First-principles data

Nd3FeO6 (Cmc2_1)
functional: r2SCAN+U
constant-volume heat capacity (Cv, 50 K): 36 J/(mol K)
constant-volume heat capacity (Cv, 100 K): 92 J/(mol K)
constant-volume heat capacity (Cv, 200 K): 167 J/(mol K)
constant-volume heat capacity (Cv, 298 K): 203 J/(mol K)
constant-volume heat capacity (Cv, 600 K): 236 J/(mol K)
constant-volume heat capacity (Cv, 1000 K): 244 J/(mol K)